Calculated properties

Task: estimate the PW91 result for manganese nickel oxide (MnNiO₂) [Fd3̄m, #227] (remark: not the ground state).
Answer: net magnetic moment 6.29 μB per formula unit

Task: estimate the HSE06+D3 result for Sn₂Sb₂Te₄S [P3̄m1, #164].
Answer: net moment per formula unit 0.00 μB

Q: What does SOGGA give for intermetallic MnGa [P2₁3, #198] (remark: another spin order may be lower)?
A: The net moment is 2.03 μB/formula unit.

Q: What does r2SCAN+rVV10 give for Rb2LaPaTe4 [P2/m]?
A: The total spin moment is 0.00 μB/formula unit.

Task: estimate the PBEsol result for titanium tantalum oxide (TiTaO₄) [Cmmm, #65].
Answer: net magnetic moment 0.59 μB/formula unit

Q: What does r2SCAN give for wolframite-type ScTaO4 [P2/c]?
A: The net magnetic moment is 0.00 μB per formula unit.

Task: estimate the r2SCAN+rVV10 result for Li6ZnGeSi2Te2Se8 [C2].
Answer: total spin moment per formula unit 0.00 μB

Task: estimate the r2SCAN result for barium copper iodide (Ba₂Cu₂I) [P6̄m2, #187].
Answer: net magnetic moment 0.00 μB/formula unit

Q: What does PBEsol+SOC give for TiAu2Cu [P4mm] (remark: another spin order may be lower)?
A: The total spin moment is 0.68 μB per formula unit.

Task: estimate the r2SCAN result for strontium cobalt oxide (Sr₇Co₆O₁₉) [P2/c, #13] (remark: the magnetic order is undecided).
Answer: total magnetic moment 6.00 μB/formula unit

Q: What does r2SCANh give for CdGeN2 [Pna21]?
A: The net moment is 0.00 μB/formula unit.

Task: estimate the r2SCAN+U result for Rb2TlCrF6 [Fm-3m].
Answer: total spin moment 0.00 μB/formula unit

Q: What does r2SCAN+D4 give for GeBi₂Se [I4/mmm, #139]?
A: The net moment per formula unit is 0.00 μB.

Task: estimate the r2SCAN result for HfTiFe₂Rh₂Al₂ [P4̄m2, #115].
Answer: magnetic moment 0.00 μB/formula unit

Q: What does r2SCAN give for potassium copper rhodium fluoride (K₃Cu₂RhF₉) [P3̄m1, #164]?
A: The net magnetic moment is 1.00 μB per formula unit.

Task: estimate the HSEsol result for Rb4IrO4 [C2/m] (remark: other calculations of this phase find no net moment).
Answer: magnetic moment 1.00 μB/formula unit